Computed values

We ran r2SCAN on spinel Cu2GeO4 (space group I41/amd) and found that its net moment per formula unit is 0.00 μB.
We ran r2SCAN on ScAl$_{6}$N$_{7}$ (space group #173) and found that its total magnetization per formula unit is 0.00 Bohr magnetons.
We ran optB86b-vdW on LiCaAs (space group #62) and found that its net magnetic moment is 0.00 μB/formula unit.
When Y$_{3}$Co$_{2}$Ga (space group #123) is calculated with AM05 (remark: doubtful; other calculations of this phase find no net moment), the magnetic moment per formula unit is 0.91 μB.
When HgZnAsO4 (space group C2/m) is calculated with r2SCAN+rVV10, the total magnetic moment per formula unit is 0.00 μB.
When Rb$_{2}$CuTaSe$_{4}$ (space group #70) is calculated with r2SCAN, the net magnetic moment is 0.00 μB/formula unit.
We ran r2SCAN+rVV10 on K$_{4}$Y$_{3}$NpSe$_{8}$ (space group #166) and found that its magnetic moment is 0.00 μB per formula unit.
When Sr$_{2}$NiIrO$_{6}$ (space group #12) is calculated with r2SCAN, the total magnetic moment is 0.00 μB per formula unit.